Simulation summary

With DFT (r2SCAN), we obtain for La2Co3Al9 (Cmcm) a Fermi velocity of 3.07 10⁵ m/s.